Calculated properties

r²SCAN+U gives orthorhombic Cs2LiMnO4 (space group Cmc2_1) a cell volume (Z = 4) of 593.3 Å³ and a volume per atom of 18.54 Å³.

r2SCAN gives orthorhombic Pd6GaAl5 (space group Immm) a volume of the conventional unit cell (Z = 2) of 341.8 Å³ and a volume per atom of 14.24 Å³.

PBE+D3 gives cubic BaCd3O4 (space group Pm-3m) a unit-cell volume of 128.0 Å³, a number of atoms in the cell of 8 and a volume per atom of 16.00 Å³.

r²SCAN+U predicts that orthorhombic SmCuO3 (space group Pnma) has a unit cell volume of 237.4 Å³ and a number of formula units Z of 4.

r²SCANh gives scheelite-type BaMoO4 (space group I41/a) a volume of the conventional unit cell (Z = 4) of 400.6 Å³.

r2SCAN gives orthorhombic La4RuZn (space group Cmmm) a unit cell volume of 423.6 Å³ and a number of atoms in the cell of 12.

r2SCAN gives YLiSTe (space group R-3m) a volume of the conventional unit cell (hexagonal axes, Z = 6) of 602.7 Å³.

r²SCAN+U+rVV10 predicts that triclinic MoBr2Cl3 (space group P-1) has a conventional cell volume (Z = 2) of 320.2 Å³.

r2SCAN predicts that TaTiMn4B2 (space group Amm2) (remark: doubtful) has a cell volume (Z = 2) of 185.0 Å³.

r2SCAN gives tetragonal Y2IrAl8 (space group P4/mmm) a cell volume of 203.2 Å³ and a number of formula units Z of 1.

PBE+U predicts that tetragonal Pb2SnTiO6 (space group P4/mmm) has a cell volume V (Z = 1) of 133.5 Å³.

r2SCAN gives monoclinic OsSbSe (space group P2_1/c) a volume of the unit cell (12 atoms) of 241.9 Å³.

MACE-MPA-0 (machine-learned potential) gives monoclinic CdCuBi4S8 (space group C2/m) a unit cell volume (28 atoms) of 686.5 Å³ and a volume per atom of 24.52 Å³.

BEEF-vdW predicts that tetragonal MgLiP (space group P4/nmm) has a volume of the conventional unit cell of 95.39 Å³ and a number of atoms in the cell of 6.

PBEsol predicts that orthorhombic VWCuPt (space group Pmmm) has a cell volume V (Z = 1) of 54.51 Å³ and a volume per atom of 13.63 Å³.

PBE gives BaFe2HfO6 (space group R32) (remark: not the ground state) a cell volume (hexagonal axes) of 356.6 Å³ and a number of formula units Z of 3.